DFT results

We ran r²SCAN+rVV10 on C12H16CdN2O8 [C2/m] and found that its unit cell volume (78 atoms) is 726.2 Å³. We ran r²SCAN+rVV10 on La(CN2)I [P21/m] and found that its unit cell volume (Z = 2) is 199.3 Å³.